quaternary Heusler MnCoNiSn (F-43m, #216)
functional: PBEsol
mean current spin polarization ⟨P⟩ (e-ph scattering only): 90 %
maximum spin polarization of the phonon-limited current over all directions: 90 %
magnitude of the mean phonon-limited current spin polarization: 90 %
phonon contribution to the resistivity at T = 300 K along the best-conducting axis: 8.50 micro-ohm cm